Calculated properties

HSE06+BSE run on AlNbO4 (aluminium niobate) [#30], uniaxially strained by +0.8% along [100] finished: binding energy of the lowest Q = 0 exciton = 0.904 eV, EX (lowest bright state) = 4.078 eV, BSE refractive index at 589 nm = 2.291
HSE06+BSE run on Na2TlInCl4 [P2/m] finished: binding energy of the lowest Q = 0 exciton = 0.954 eV, EX (lowest bright state) = 2.861 eV, BSE refractive index at 589 nm = 2.239
HSE06+BSE run on Br3Cs2Rb [#164] finished: binding energy of the lowest Q = 0 exciton = 0.906 eV, EX (lowest bright state) = 4.503 eV, BSE refractive index at 589 nm = 1.777
HSE06+BSE run on KO2Sc [#194] finished: binding energy of the lowest Q = 0 exciton = 1.026 eV, EX (lowest bright state) = 4.997 eV, BSE refractive index at 589 nm = 1.986
HSE06+BSE run on NbNO2F6 [C2/m], at 1 GPa finished: binding energy of the lowest Q = 0 exciton = 3.053 eV, EX (lowest bright state) = 4.309 eV, BSE refractive index at 589 nm = 1.664
HSE06+BSE run on C14H14N4O6 [P-1] finished: binding energy of the lowest Q = 0 exciton = 1.470 eV
G0W0+BSE run on HfSiO4 (hafnium orthosilicate) [#216] finished: binding energy of the lowest Q = 0 exciton = 1.312 eV, BSE refractive index at 589 nm = 1.493
HSE06+BSE run on C4H9NO2Se [#2] finished: binding energy of the lowest Q = 0 exciton = 2.009 eV, EX (lowest bright state) = 4.228 eV, BSE refractive index at 589 nm = 1.832
HSE06+BSE run on N6Zn [#5], +2.4% (010) biaxial strain, out-of-plane dimension fixed finished: binding energy of the lowest Q = 0 exciton = 2.723 eV, EX (lowest bright state) = 4.121 eV
HSE06+BSE run on InCl2Br [Cm] finished: binding energy of the lowest Q = 0 exciton = 1.118 eV, EX (lowest bright state) = 3.390 eV, BSE refractive index at 589 nm = 2.004
HSE06+BSE run on Ta2O5 [Pmmn], -2% biaxial strain in the (001) plane finished: binding energy of the lowest Q = 0 exciton = 0.832 eV, BSE refractive index at 589 nm = 2.170 [measured: unstrained Ta2O5 (phase not stated): refractive index 2.24 (single crystal, at 514.5 nm)]
HSE06+BSE run on Mg6TiO8 [Fm-3m] finished: binding energy of the lowest Q = 0 exciton = 2.131 eV, EX (lowest bright state) = 3.560 eV, BSE refractive index at 589 nm = 1.849
HSE06+BSE run on cubic yttrium oxyfluoride [#216] finished: binding energy of the lowest Q = 0 exciton = 1.232 eV, EX (lowest bright state) = 6.386 eV, BSE refractive index at 589 nm = 1.960 [measured: YOF (orthorhombic): refractive index 1.76 (at 589 nm)]
HSE06+BSE run on CsF6InZr [#5] finished: binding energy of the lowest Q = 0 exciton = 1.604 eV, EX (lowest bright state) = 3.433 eV, BSE refractive index at 589 nm = 1.730
HSE06+BSE run on GeO4Sc2 [#227], under 16 GPa finished: binding energy of the lowest Q = 0 exciton = 0.465 eV, BSE refractive index at 589 nm = 2.689
HSE06+BSE run on SiO2 [R32] finished: binding energy of the lowest Q = 0 exciton = 1.427 eV, BSE refractive index at 589 nm = 1.508 [measured: SiO2 (quartz, P3121): refractive index 1.552 (single crystal, at 515 nm); SiO2 (α-quartz, P3121): exciton binding energy 0.6 eV (single crystal, approximate, absorption edge minus first exciton peak)]
HSE06+BSE run on BrCsF2 [#166], constrained to the RbBrF2 lattice finished: binding energy of the lowest Q = 0 exciton = 3.703 eV, EX (lowest bright state) = 3.364 eV
G0W0+BSE run on BaSeO4 (barium selenate) [#141] finished: binding energy of the lowest Q = 0 exciton = 2.017 eV, BSE refractive index at 589 nm = 1.668
HSE06+BSE run on BrF2Na [#166], under biaxial strain of -2.4% in the (0001) plane finished: binding energy of the lowest Q = 0 exciton = 2.511 eV
HSE06+BSE run on alpha-magnesium sulphate finished: binding energy of the lowest Q = 0 exciton = 1.405 eV, BSE refractive index at 589 nm = 1.666 [measured: refractive index 1.56 (orthorhombic, at 589 nm, single value)]
HSE06+BSE run on AlB2GaN4 [#160] finished: binding energy of the lowest Q = 0 exciton = 0.435 eV, EX (lowest bright state) = 4.405 eV, BSE refractive index at 589 nm = 2.227
HSE06+BSE run on ZrGeO4 (zirconium germanate) [#88] finished: binding energy of the lowest Q = 0 exciton = 0.490 eV, EX (lowest bright state) = 5.434 eV, BSE refractive index at 589 nm = 2.190
HSE06+BSE run on wurtzite beryllium sulphide [#186], under biaxial strain of -0.75% in the (11-20) plane finished: binding energy of the lowest Q = 0 exciton = 0.371 eV, BSE refractive index at 589 nm = 2.492
HSE06+BSE run on K2H6GeO6 [R-3] finished: binding energy of the lowest Q = 0 exciton = 1.075 eV, EX (lowest bright state) = 5.325 eV, BSE refractive index at 589 nm = 1.670
HSE06+BSE run on SrNb2O6 [P-31m] finished: binding energy of the lowest Q = 0 exciton = 0.985 eV, EX (lowest bright state) = 4.375 eV, BSE refractive index at 589 nm = 2.216